First-principles data

When La2CN2O2 (P-3m1) is calculated with CHGNet 0.3.0 (machine-learned potential), the cell volume V (Z = 1) is 117.5 Å³ and the volume per atom is 16.78 Å³.

We ran DFT (PBEsol) on As2In6N3P (P31m) and found that its cell volume V (Z = 1) is 250.2 Å³ and its volume per atom is 20.85 Å³.

When CuP3Sr2Zn2 (P6_3/mmc) is calculated with r2SCAN meta-GGA, the cell volume V is 328.8 Å³ and the number of formula units Z is 2.

When La5NS4 (I4/mmm) is calculated with DFT (PBEsol), the cell volume V is 466.5 Å³ and the number of atoms in the cell is 20.

When CdCo2O6Si (P-3m1) is calculated with DFT (PBEsol), the cell volume V is 98.61 Å³ and the number of atoms in the cell is 10.

When BeIrMo (Pnma) is calculated with r2SCAN meta-GGA, the cell volume V is 151.0 Å³ and the number of atoms in the cell is 12.

When CaMgN2H2 (P3m1) is calculated with r2SCAN meta-GGA, the cell volume V is 64.86 Å³ and the number of formula units Z is 1.

When Mo6W (C2/m) is calculated with DFT (PBE), the cell volume V (14 atoms) is 222.0 Å³ and the volume per atom is 15.85 Å³.